Calculated properties

HISS gives CoNi (space group R-3m) a conventional cell volume (hexagonal axes) of 71.71 Å³ and a number of formula units Z of 3.
optB86b-vdW gives beta-brass (CuZn) a conventional cell volume (2 atoms) of 25.48 Å³.
r2SCAN predicts that MnO2Rb (space group P-4) has a conventional cell volume of 531.8 Å³ and a number of formula units Z of 8.
r²SCAN+rVV10 gives Al2ZrS5 (space group R3m) a conventional cell volume (hexagonal axes) of 501.6 Å³ and a number of atoms in the cell of 24.
r²SCAN+rVV10 gives Ag4LiO4Sb (space group P2/c) a conventional cell volume (Z = 2) of 255.6 Å³ and a volume per atom of 12.78 Å³.
r2SCAN predicts that CaNbO4Ta (space group Pma2) has a conventional cell volume (Z = 4) of 350.8 Å³.
PBEsol gives MgCd4HgSe3S3 (space group Cm) a conventional cell volume (24 atoms) of 629.5 Å³.
PBE predicts that In2PAs (space group R3m) has a conventional cell volume (hexagonal axes) of 335.9 Å³ and a number of formula units Z of 3.
PET-OMat-S (machine-learned potential) gives FeNi4Pd4PtV2 (space group P1) a conventional cell volume of 159.4 Å³, a number of atoms in the cell of 12 and a volume per atom of 13.28 Å³.
EAM (force field) gives 2H-metallic silver a conventional cell volume (2 atoms) of 33.99 Å³.
EAM (force field) predicts that Co2Cu2Ti (space group R-3m) has a conventional cell volume (hexagonal axes, 15 atoms) of 193.4 Å³.
r2SCAN gives ClRbSnTe (space group Pmn21) a conventional cell volume (Z = 2) of 282.8 Å³ and a volume per atom of 35.35 Å³.
PET-MAD-S 1.6 (machine-learned potential) predicts that GaAl3Sb3As (space group Pmm2) has a conventional cell volume of 221.6 Å³, a number of atoms in the cell of 8 and a volume per atom of 27.70 Å³.
r²SCAN+rVV10 predicts that C7H7N2O8Pr (space group P-1) has a conventional cell volume of 504.5 Å³ and a number of formula units Z of 2.
EDIP (force field) gives zincblende carborundum a conventional cell volume (8 atoms) of 83.02 Å³.
LAK gives Ge2LaRu2Sr (space group P4mm) a conventional cell volume of 141.5 Å³ and a number of atoms in the cell of 6.
optB86b-vdW predicts that Te2I (space group Pmmm) has a conventional cell volume of 103.1 Å³ and a number of formula units Z of 1.
HSE06 predicts that As2IrLiO6 (space group R3) (remark: doubtful: it relaxed to a cell whose proportions differ from the given one's by over 8%) has a conventional cell volume (hexagonal axes) of 390.9 Å³ and a number of atoms in the cell of 30.
r2SCAN predicts that ordered ZrI1.5Cl0.5 (space group Cm) has a conventional cell volume (12 atoms) of 385.0 Å³ and a volume per atom of 32.08 Å³.
r2SCAN gives Lu3O12WY3 (space group R3) a conventional cell volume (hexagonal axes, 57 atoms) of 748.5 Å³.
r²SCAN+rVV10 predicts that C20H18FeO (space group P21) has a conventional cell volume (Z = 2) of 719.2 Å³.
HSE06 gives LiO6Ti2Y (space group R3) a conventional cell volume (hexagonal axes, Z = 3) of 325.3 Å³ and a volume per atom of 10.84 Å³.
PBEsol gives indium orthovanadate (space group I41/a) a conventional cell volume (Z = 4) of 262.1 Å³.
r²SCAN+rVV10 gives Ac2Br2Ge (space group R-3m) a conventional cell volume (hexagonal axes) of 550.8 Å³ and a number of atoms in the cell of 15.
PBEsol predicts that VCo2Ge (space group Fm-3m) has a conventional cell volume (Z = 4) of 184.4 Å³ and a volume per atom of 11.53 Å³.
MS-B86bl gives La6MoO12 (space group R-3) a conventional cell volume (hexagonal axes, 57 atoms) of 919.9 Å³.
PBEsol predicts that GeO8Si2Sn (space group Pm) has a conventional cell volume of 111.8 Å³ and a number of formula units Z of 1.
RPBE gives Ta (space group Im-3m) a conventional cell volume of 37.23 Å³ and a number of atoms in the cell of 2.
PET-OMAD-S (machine-learned potential) gives Ga2Ir3Sr (space group P6/mmm) a conventional cell volume of 104.2 Å³ and a number of atoms in the cell of 6.
r²SCAN+D3(BJ) predicts that Mo2NbS8Zr (space group P-6m2) has a conventional cell volume of 231.6 Å³, a number of formula units Z of 1 and a volume per atom of 19.30 Å³.
PET-MAD-S 1.6 (machine-learned potential) predicts that ordered W0.75Mo0.25Se3 (space group P4) has a conventional cell volume (16 atoms) of 457.1 Å³ and a volume per atom of 28.57 Å³.
rev-vdW-DF2 gives orthorhombic calcium zirconium trioxide (space group Pnma) a conventional cell volume (Z = 4) of 258.2 Å³.